First-principles data

With RPBE, we obtain for the (0 0 1) ordered Hf₀.₈Zr₀.₂N surface in I4/m, tetragonal (remark: on (001), with the saddle 0.11 eV below the gas) a DFT-RPBE H₂O dissociation barrier starting from the gas-phase molecule of 0.00 eV.